formula & symmetry & method & lowest optical phonon at the zone centre (negative if imaginary) [cm⁻¹] \\
\hline
C6H9AlF3NO & P2_1/c & rVV10 & 25.13 \\
Sn3MgO4 & Amm2 & r2SCAN+rVV10 & 84.78 \\